DFT results

AlGa2Ti2 [No. 36]; r2SCAN; E_above_hull 41 meV atom⁻¹; cohesive energy E_c 4.19 eV atom⁻¹; density of states at the Fermi energy 0.55 per eV per atom; unrenormalized Sommerfeld coefficient γ_0 6.45 mJ/(mol K²); density 5.51 g/cm3
CoMnB3 [No. 63]; r2SCAN, harmonic, at constant volume; molar heat capacity at constant volume at 298 K (harmonic, r²SCAN) 83.5 J/(mol K)
InCrO4 [Cmcm]; r2SCAN+U; C_V at 50 K 18.6 J/(mol K); C_V at 100 K 48.6 J/(mol K); C_V at 200 K 89.4 J/(mol K); C_V at 298 K 111.0 J/(mol K); C_V at 600 K 136.2 J/(mol K); C_V at 1000 K 144.6 J/(mol K)
ZnPdIrMg [No. 216]; r2SCAN; E_above_hull 50 meV atom⁻¹; cohesive energy E_c 4.06 eV atom⁻¹; density of states at the Fermi energy 0.32 per eV per atom; unrenormalized Sommerfeld coefficient γ_0 3.04 mJ/(mol K²); density 11.3 g/cm3; E_form (SOC) -0.445 eV atom⁻¹
a-Mo11Nb13Ni14W62; r2SCAN (remark: a learned potential made the glass; some cells are partly ordered); DOS at E_F 0.78 per eV per atom; γ_band 2.2 ×10⁻⁴ k_B/K per atom
CoAs (cobalt monoarsenide) [No. 62]; r2SCAN, quasi-harmonic to first order, at constant pressure, with the electrons' part, if any; r2SCAN isobaric heat capacity at 300 K 47.6 J/(mol K)
LaCO [No. 12]; a learned potential, harmonic, at constant volume, on a structure that the potential relaxed and DFT didn't; lattice specific heat C_v at 298 K (harmonic phonons, ML potential) 61.2 J/(mol K)
GaAuIrLa2 [No. 11]; r2SCAN; E_above_hull 73 meV atom⁻¹; cohesive energy E_c 5.06 eV atom⁻¹; density of states at the Fermi energy 0.80 per eV per atom; unrenormalized Sommerfeld coefficient γ_0 9.40 mJ/(mol K²); density 10.09 g/cm3; E_form (SOC) -0.814 eV atom⁻¹